We ran PET-OMAD-S+D3(BJ) (machine-learned potential) on Na2HgCl2Br2 [C2] and found that its volume of the unit cell is 359.1 Å³ and its number of formula units Z is 2.